C15 ScNi2(100) deposited on orthorhombic Mg2SiO4(010) by r2SCAN+rVV10 (remark: this method failed a lab check: work of separation) -> work of separation W_sep 2.20 J/m²
δ-NbN(100) deposited on cubic ZrRu(110) by r2SCAN+rVV10 -> work of separation W_sep 3.29 J/m², smallest cross-interface atomic separation 2.38 angstrom, contact potential difference Φ(film) − Φ(substrate) -1.07 eV
Cmcm YGe(001) on R-3m Ca2PI(0001) by r2SCAN+rVV10 (remark: this method failed a lab check: work of separation) -> work of separation W_sep 0.369 J/m²
tetragonal ZrH2(101) deposited on hexagonal AlB2(10-11) by r2SCAN+rVV10 -> work of separation W_sep 2.43 J/m², smallest cross-interface atomic separation 1.96 angstrom, contact potential difference Φ(film) − Φ(substrate) -0.75 eV
Pm-3m HfRu(100) on P4/mmm TiAlN2(001) [rock salt (100)] by r2SCAN+rVV10 -> work of separation W_sep 3.57 J/m², smallest cross-interface atomic separation 2.25 angstrom, contact potential difference Φ(film) − Φ(substrate) 2.43 eV
bcc Nb(110) deposited on hexagonal BaAgSb(10-10) by r2SCAN+rVV10 (remark: this method failed a lab check: work of separation) -> work of separation W_sep 1.91 J/m²
P63mc ZnS(10-10) [4H polytype] on Pnma CuSbS2(001) by r2SCAN+rVV10 -> work of separation W_sep 0.616 J/m², smallest cross-interface atomic separation 2.26 angstrom, interface dipole 0.453 eV
cubic LaH2(111) deposited on corundum-type Mg4Nb2O9(0001) by r2SCAN+rVV10 (remark: this method failed a lab check: work of separation) -> work of separation W_sep 1.64 J/m²
rock-salt NiO(100) deposited on cubic BaZrO3(100) by r2SCAN+rVV10 -> work of separation W_sep 2.44 J/m², smallest cross-interface atomic separation 2.14 angstrom, interface dipole 0.787 eV
rhombohedral KLaTe2(01-12) deposited on hexagonal SrCuAs(11-20) by r2SCAN+rVV10 -> work of separation W_sep 0.88 J/m², smallest cross-interface atomic separation 2.51 angstrom, interface dipole 1.44 eV
cubic CaSe(100) deposited on monoclinic As2Se3(010) by r2SCAN+rVV10 -> work of separation W_sep 0.404 J/m², smallest cross-interface atomic separation 3.10 angstrom, interface dipole -0.395 eV
rhombohedral RbSmSe2(10-14) deposited on trigonal Te(10-10) by r2SCAN+rVV10 -> work of separation W_sep 0.37 J/m², smallest cross-interface atomic separation 3.04 angstrom, interface dipole -0.71 eV
RuAl(110) in contact with fluorite-structured CaF2(110) by r2SCAN+rVV10 (remark: this method failed a lab check: a work of adhesion's change between two substrates) -> work of separation W_sep 0.60 J/m², work of adhesion (lesser of the work of separation and twice the metal surface energy) 0.60 J/m², contact angle θ 141 degrees
orthorhombic FeB(210) deposited on hexagonal NbAu2(11-20) by r2SCAN+rVV10 -> work of separation W_sep 3.64 J/m², smallest cross-interface atomic separation 2.12 angstrom, contact potential difference Φ(film) − Φ(substrate) -0.04 eV
monoclinic CuAl(11-2) deposited on tetragonal Sn(110) by r2SCAN+rVV10 -> work of separation W_sep 2.06 J/m², smallest cross-interface atomic separation 2.60 angstrom
rhombohedral RbHoO2(0001) deposited on orthorhombic TlF(001) by r2SCAN+rVV10 -> work of separation W_sep 0.228 J/m², smallest cross-interface atomic separation 3.08 angstrom, interface dipole -1.17 eV